Simulation summary

intermetallic CaPtZn (P6_3/mmc) was studied in DFT (r2SCAN), where its absorption cross section per unit volume of a small sphere in water from 400 to 700 nm equals 19 μm²/μm³ and its absorption cross section per unit volume of a small sphere in water from 700 to 1350 nm equals 11 μm²/μm³. Within DFT (r2SCAN), Cu4P10Sb (R3m) is found to have an absorption cross section per unit volume of a small sphere in water from 400 to 700 nm of 9.2 μm²/μm³ and an absorption cross section per unit volume of a small sphere in water from 700 to 1350 nm of 4.6 μm²/μm³.